Calculated properties

crystal & symmetry & method & screening wavenumber [Å⁻¹] \\
\hline
orthorhombic YBO3 (yttrium orthoborate) & No. 63 & a fit to the RPA's screening (on r2SCAN's bands) & 1.46 \\
triclinic Zr13Mg4O30 & No. 2 & a fit to the RPA's screening (on r2SCAN's bands) & 1.42 \\